First-principles data

Crystal, Case, Functional, Remark, Result
amorphous Si3N4, "Sb on Si's site, mean over sites, Fermi level at the valence band's top, against rhombohedral Sb and Si", r2SCAN meta-GGA, the same calculation in HSE06 failed its lab check in oxides; a learned potential made the glass, formation energy in charge state +1 4.46 eV; formation energy in charge state 0 5.38 eV; formation energy in charge state -1 6.33 eV
glassy Si40N40O20 (at.%), "vacancy on the O site (V_O), site mean, ε_F = ε_VBM, chemical potential taken from the total energy of the O2 molecule", r2SCAN meta-GGA, the same calculation in HSE06 failed its lab check in oxides; a learned potential made the glass, formation energy in charge state 0 5.33 eV
glassy Zr33.33O66.67 (at.%), "H atom occupying an O site (H_O), site-averaged, electron reservoir at the VBM and atomic reservoirs of H2 and O2 molecules", HSE06 hybrid DFT, this method failed its lab check; a learned potential made the glass; the carrier often lies away from the defect, formation energy in charge state -1 9.88 eV
amorphous HfSiO4, "P on Hf's site, mean over sites, Fermi level at the valence band's top, against black P and hcp Hf", r2SCAN meta-GGA, the same calculation in HSE06 failed its lab check; a learned potential made the glass, formation energy in charge state +1 2.78 eV; formation energy in charge state 0 6.57 eV; formation energy in charge state -1 8.53 eV